DFT results

Within r²SCAN, largely disordered BaCr on amorphous HfSiO4 with 2 O/nm² between them (remark: a learned potential made the glass; this method failed its lab check) is found to have an effective gate work function φm,eff of 3.407 eV.
Mg3Al on amorphous SiO2 was studied in r²SCAN (remark: a learned potential made the glass), where its effective gate work function φm,eff equals 3.39 eV and its work function of the metal surface exposed by separating the interface equals 3.50 eV.
crystalline NbTiN2 on amorphous ZrO2 with 4.5 O/nm² between them was studied in r²SCAN (remark: a learned potential made the glass; this method failed its lab check), where its effective gate work function φm,eff equals 4.680 eV.
a RuSn gate electrode on a-SiO2 was studied in r²SCAN (remark: a learned potential made the glass), where its effective gate work function φm,eff equals 4.365 eV, its work function of the metal surface exposed by separating the interface equals 4.429 eV and its work of adhesion Wad for rigid separation equals 0.043 J/m^2.
crystalline Al3Hf on amorphous Al2O3 with 2 O/nm² between them was studied in r²SCAN (remark: a learned potential made the glass; this method failed its lab check), where its effective gate work function φm,eff equals 3.497 eV.
Within r²SCAN, a largely disordered CaNb gate electrode on a-HfSiO4, interfacial oxygen 7 nm⁻² (remark: a learned potential made the glass; this method failed its lab check) is found to have an effective gate work function φm,eff of 3.509 eV.
Within r²SCAN, a crystalline NbYN2 gate electrode on a-Al2O3, interfacial oxygen 2 nm⁻² (remark: a learned potential made the glass; this method failed its lab check) is found to have an effective gate work function φm,eff of 3.705 eV.
a Ba3Pt gate electrode on a-SiO2 was studied in r²SCAN (remark: a learned potential made the glass), where its effective gate work function φm,eff equals 2.69 eV and its work function of the metal surface exposed by separating the interface equals 2.30 eV.
Within r²SCAN, a Cr3Al gate electrode on a-Al2O3 (remark: a learned potential made the glass; this method failed a lab check: effective work function on HfO₂) is found to have an effective gate work function φm,eff of 3.97 eV.
Within r²SCAN, a crystalline TiZrN2 gate electrode on a-Al2O3, interfacial oxygen 7 nm⁻² (remark: a learned potential made the glass; this method failed its lab check) is found to have an effective gate work function φm,eff of 5.503 eV.
Within r²SCAN, a largely disordered CaMo gate electrode on a-Al2O3, interfacial oxygen 2 nm⁻² (remark: a learned potential made the glass; this method failed its lab check) is found to have an effective gate work function φm,eff of 3.222 eV.
a largely disordered Ca3Hf gate electrode on a-ZrO2, interfacial oxygen 2 nm⁻² was studied in r²SCAN (remark: a learned potential made the glass; this method failed its lab check), where its effective gate work function φm,eff equals 3.541 eV.
crystalline Mo3WC4 on amorphous HfSiO4 with 4.5 O/nm² between them was studied in r²SCAN (remark: a learned potential made the glass; this method failed its lab check), where its effective gate work function φm,eff equals 4.711 eV.
a NiTa gate electrode on a-ZrO2 was studied in r²SCAN (remark: a learned potential made the glass; this method failed a lab check: effective work function on HfO₂), where its effective gate work function φm,eff equals 3.976 eV.
an InW gate electrode on a-HfO2 was studied in r²SCAN (remark: a learned potential made the glass; this method failed a lab check: effective work function on HfO₂), where its effective gate work function φm,eff equals 3.996 eV.
a CoSr gate electrode on a-ZrO2 was studied in r²SCAN (remark: a learned potential made the glass; this method failed a lab check: effective work function on HfO₂), where its effective gate work function φm,eff equals 3.527 eV.